First-principles data

1. Sr2P in Fd-3m, No. 227: r2SCAN formation energy -1.04 eV per atom
2. CaMg5La4 in P2/m, No. 10: PBEsol calculated band gap 0.00 eV
3. samarium(0001) (P63/mmc) deposited on molybdenum disulfide (0001) (P63/mmc): r²SCAN+rVV10 shortest distance across 2.77 Å, interface dipole -1.47 eV
4. MnFe2Pt2Pd5 in P4/mmm, No. 123: BEEF-vdW density of states within about 0.2 eV of the Fermi level 0.840 states/eV per atom, spin polarisation near the Fermi level -32.97 %, largest spin moment on one atom 3.893 μB
5. CsBiGeI6 in P312, No. 149: r²SCAN+rVV10 shifted to the HSE06 gap refractive index at long wavelengths 2.26, electronic permittivity 5.13, refractive index at 589 nm 2.46, birefringence at long wavelengths 0.056, birefringence at 589 nm 0.097, Abbe number 8.0
6. Ba2ZnS3 in Pnma, No. 62: r²SCAN and r²SCAN+rVV10 static dielectric constant 12.0
7. Cu2BeSiS4 in I-42m, No. 121: r2SCAN volume 16.6 Å³ per atom
8. Cs2PbClI4Br in I4mm: r2SCAN volume 43.3 Å³ per atom